Computed values

DFT-LDA predicts that CdSiF6 [Fm-3m, No. 225] has a cell volume (32 atoms) of 459.8 Å³ and a volume per atom of 14.37 Å³. r2SCAN meta-GGA gives Sr2ScNbO6 [P21/c] a unit-cell volume (Z = 2) of 261.8 Å³ and a volume per atom of 13.09 Å³. DFT-LDA predicts that ZnCdGeSe4 [I-4, No. 82] has a volume of the unit cell (14 atoms) of 347.3 Å³. MACE-MPA-0 (machine-learned potential) gives Cd2Hg3Se2Te3 [Imm2, No. 44] a cell volume (20 atoms) of 687.8 Å³. BEEF-vdW predicts that NSe2 [Im-3, No. 204] has a unit cell volume (36 atoms) of 998.3 Å³ and a volume per atom of 27.73 Å³. r2SCAN meta-GGA gives PdAu2In2 [P-3m1] a unit cell volume (Z = 1) of 102.8 Å³ and a volume per atom of 20.55 Å³. DFT (PBEsol) predicts that CaSc4Ga5 [P4/mmm] has a cell volume of 190.7 Å³, a number of atoms in the cell of 10 and a volume per atom of 19.07 Å³. BEEF-vdW predicts that YNi2B2C (yttrium nickel borocarbide) [I4/mmm, No. 139] has a cell volume V of 131.9 Å³ and a number of atoms in the cell of 12.